Simulation summary

[r2SCAN+rVV10 with dielectric-dependent hybrid r2SCAN band edges] MgGeAs2(100)/MgSiAs2(100), lattice match 3 (remark: not checked against measurements): valence offset (film less substrate) = 0.24 eV, conduction offset (film less substrate) = -0.05 eV
[r2SCAN+rVV10 with HSE06 band edges] ZnO(0001)B/BP(111)A, lattice match 2: valence offset (film less substrate) = -2.15 eV, conduction offset (film less substrate) = -1.58 eV
[r2SCAN+rVV10 with HSE06 band edges] Pca21 Bi2MoO6(110) on F-43m ZnSe(100), fit 2: valence offset (film less substrate) = -1.99 eV, conduction offset (film less substrate) = -1.29 eV
[r2SCAN+rVV10 with HSE06 band edges] Ba2PbO4(001)/InP(110), lattice match 2: valence offset (film less substrate) = -1.56 eV, conduction offset (film less substrate) = -0.536 eV
[r2SCAN+rVV10 with HSE06 band edges] C2/m As2Te3(100) on Cmcm Ta3N5(001): valence offset (film less substrate) = 0.385 eV, conduction offset (film less substrate) = -1.19 eV
[r2SCAN+rVV10 with HSE06 band edges] GeAsSe(001)/tetragonal HfO2(001): valence offset (film less substrate) = 2.19 eV, conduction offset (film less substrate) = -1.84 eV
[r2SCAN+rVV10 with HSE06 band edges] c-BN(100)/LaBO3(101): valence offset (film less substrate) = 2.28 eV, conduction offset (film less substrate) = 1.34 eV
[r2SCAN+rVV10 with HSE06 band edges] Lu2O3(110)/Rb2TeCl6(110): valence offset (film less substrate) = 0.424 eV, conduction offset (film less substrate) = 3.07 eV
[r2SCAN+rVV10 with HSE06 band edges] Ga2AsP(100) [zincblende (110)]/LaOF(100): valence offset (film less substrate) = 2.98 eV, conduction offset (film less substrate) = -1.65 eV
[r2SCAN+rVV10 with HSE06 band edges] AlGaAs2(100) [zincblende (110)]/BaHBr(101): valence offset (film less substrate) = 2.39 eV, conduction offset (film less substrate) = 0.06 eV
[r2SCAN+rVV10 with HSE06 band edges] Fm-3m PbF2(111) on R-3 SbI3(0001): valence offset (film less substrate) = -0.849 eV, conduction offset (film less substrate) = 2.39 eV
[r2SCAN+rVV10 with HSE06 band edges] Lu2WO6(001)/cubic SrZrO3(110): valence offset (film less substrate) = -0.49 eV, conduction offset (film less substrate) = -0.60 eV
[r2SCAN+rVV10 with HSE06 band edges] R-3m BaGeF6(11-20) on F-43m AlSb(100): valence offset (film less substrate) = -7.16 eV, conduction offset (film less substrate) = -0.16 eV
[HSE06 hybrid DFT] HgCdTe2(100) [zincblende (110)]/CdTe(110), lattice match 2 (remark: not checked against measurements): valence offset (film less substrate) = 0.19 eV, conduction offset (film less substrate) = -0.65 eV
[r2SCAN+rVV10 with HSE06 band edges] Ag2ZnSnS4(001)/La2Sn2O7(100): valence offset (film less substrate) = 0.72 eV, conduction offset (film less substrate) = -2.39 eV
[r2SCAN+rVV10 with HSE06 band edges] C2/c SrGeO3(10-1) on P42/mnm MgH2(110): valence offset (film less substrate) = -2.03 eV, conduction offset (film less substrate) = -1.65 eV
[r2SCAN+rVV10 with HSE06 band edges] PbCl2(100)/LiH(100): valence offset (film less substrate) = -3.45 eV
[r2SCAN+rVV10 with HSE06 band edges] Fd-3m Si(100) on P42/nmc HfO2(001): valence offset (film less substrate) = 4.28 eV, conduction offset (film less substrate) = -0.908 eV [measured: the interface of Si with HfO2: valence band offset 2.5 eV (Si's edge is the higher, film, internal photoemission), conduction band offset 1.5 eV (HfO2's edge is the higher, approximate)]
[r2SCAN+rVV10] I-42d AgInSe2(103) on I-42d AgInS2(103), fit 3 (remark: not checked against measurements): valence offset (film less substrate) = 0.26 eV, conduction offset (film less substrate) = -0.19 eV
[r2SCAN+rVV10 with HSE06 band edges] P-4m2 CdZnTe2(100) [zincblende (110)] on F-43m CdSe(110): valence offset (film less substrate) = 0.749 eV, conduction offset (film less substrate) = 0.888 eV
[r2SCAN+rVV10 with HSE06 band edges] Cu2O(110)/cubic CdS(110): valence offset (film less substrate) = 0.79 eV, conduction offset (film less substrate) = 0.63 eV
[r2SCAN+rVV10 with HSE06 band edges] cubic ZnS(110)/Ca2SnO4(101): valence offset (film less substrate) = 1.16 eV, conduction offset (film less substrate) = 0.09 eV
[r2SCAN+rVV10 with HSE06 band edges] MgF2(110)/KrF2(101): valence offset (film less substrate) = -0.157 eV, conduction offset (film less substrate) = 4.83 eV
[r2SCAN+rVV10 with HSE06 band edges] Cmcm CaPtO3(010) on Pnma LaScO3(111): valence offset (film less substrate) = 1.16 eV, conduction offset (film less substrate) = -1.57 eV